Calculated properties

scandium silicide (Sc<sub>5</sub>Si<sub>3</sub>) in P6<sub>3</sub>/mcm, Rh at the Sc position (8-fold site), 1/20 substitution; DFT-HSE06 (remark: doubtful: it includes the strain energy of another functional's geometry); substitution energy: 0.09 eV
sodium zinc telluride (Na<sub>6</sub>ZnTe<sub>4</sub>) in P6<sub>3</sub>mc; r²SCAN+rVV10; field gradient Vzz (Zn): 0.11 ×10²¹ V/m²; field gradient's asymmetry (Zn): 0.00; quadrupole coupling size (Zn): 0.323 MHz; highest NQR line (Zn): 0.097 MHz